First-principles data

tetragonal CsPb2Br5 [I4/mcm] | PBE+D3 | formation energy: -1.2 eV per atom
AgW2O2F9 [P2/c] | r2SCAN+rVV10 | formation energy: -2.6 eV per atom
K4Na2BiAs [P-6m2] | r2SCAN+rVV10 | formation energy: -0.5 eV per atom
Pd6Au2Si [Amm2] | r2SCAN | formation energy: -0.3 eV per atom